Calculated properties

Compound	Space group	Method	Theoretical band gap [eV]
Hf2GeSiO8	I-4, tetragonal	HSE06	6.47